compound, space group, method, remark, result
La5CoIn, "P4/mmm, No. 123", r2SCAN, "With all its spins parallel, the crystal lies 7.4 meV per spin above this order in r2SCAN, which is far less than in the model. So its spins don't follow the model, and none of these values can be relied on", mean spins within spheres (Co) 1.26 μB
Zr11Co4Al9, "Cmmm, No. 65", r2SCAN, -, mean spins within spheres (Co) 0.97 μB
Sc2HfFe, "Pnma, No. 62", r2SCAN, -, mean spins within spheres (Fe) 1.59 μB